{"formula": "ruthenium monosilicide (RuSi)", "sg": "C2/m, No. 12", "xc": "PBEsol", "volume of the conventional unit cell [Å³]": 116.4, "number of formula units Z": 4}
{"formula": "RuW6Ta", "sg": "P4/mmm, No. 123", "xc": "r2SCAN+rVV10", "unit cell volume (Z = 1) [Å³]": 126.0}
{"formula": "Ga2Cs2SeTe3", "sg": "C2, No. 5", "xc": "HSE06", "unit cell volume (16 atoms) [Å³]": 619.1, "volume per atom [Å³]": 38.69}
{"formula": "VTi2HfO8", "sg": "P-1, No. 2", "xc": "PBEsol", "unit cell volume (Z = 1) [Å³]": 128.3}
{"formula": "Al3Ag4", "sg": "R3m, No. 160", "xc": "PBEsol", "unit cell volume (hexagonal axes, 21 atoms) [Å³]": 342.5, "volume per atom [Å³]": 16.31}
{"formula": "RbNa2SbS4", "sg": "I-42m", "xc": "r2SCAN+rVV10", "volume of the conventional unit cell (16 atoms) [Å³]": 444.2}
{"formula": "KRbHF", "sg": "R3m, No. 160", "xc": "r2SCAN", "unit cell volume (hexagonal axes) [Å³]": 267.5, "number of atoms in the cell": 12}
{"formula": "B2 YAu", "sg": "Pm-3m", "xc": "AM05", "unit cell volume [Å³]": 44.11, "number of formula units Z": 1, "volume per atom [Å³]": 22.05}
{"formula": "Ir2BiO6", "sg": "P-31m", "xc": "SevenNet-0 (machine-learned potential)", "remark": "not the ground state", "unit cell volume [Å³]": 116.5, "number of formula units Z": 1, "volume per atom [Å³]": 12.95}
{"formula": "Ca3SbIBr2", "sg": "P4/mmm, No. 123", "xc": "PBEsol", "unit cell volume (Z = 1) [Å³]": 228.9}
{"formula": "BaCu4O5", "sg": "P4/m", "xc": "r2SCAN", "unit cell volume (Z = 1) [Å³]": 148.5, "volume per atom [Å³]": 14.85}
{"formula": "La2SrSi2O8", "sg": "R-3m, No. 166", "xc": "r2SCAN", "cell volume (hexagonal axes) [Å³]": 500.8, "number of atoms in the cell": 39}
{"formula": "rocksalt lanthanum monoselenide", "sg": "Fm-3m, No. 225", "xc": "PBE", "unit cell volume [Å³]": 227.7, "number of formula units Z": 4}
{"formula": "MoTeSe", "sg": "Pmn2_1, No. 31", "xc": "PET-OMat-S (machine-learned potential)", "unit cell volume [Å³]": 130.9, "number of formula units Z": 2, "volume per atom [Å³]": 21.82}
{"formula": "BeHgGe2As4", "sg": "Ama2", "xc": "PET-OMAD-S (machine-learned potential)", "volume of the unit cell (32 atoms) [Å³]": 709.3}
{"formula": "Pt2Ta", "sg": "Immm, No. 71", "xc": "r2SCAN+SOC", "volume of the conventional unit cell [Å³]": 94.57, "number of formula units Z": 2, "volume per atom [Å³]": 15.76}